formula	space group	method	permittivity at 633 nm (ε1)	permittivity at 633 nm (ε2)
Ca<sub>2</sub>Au<sub>3</sub>Al<sub>4</sub>Si<sub>2</sub>	#65	r²SCAN	-4.4	11
Rb<sub>4</sub>AgZn<sub>3</sub>F<sub>12</sub>	#229	r²SCAN	1.8	0.67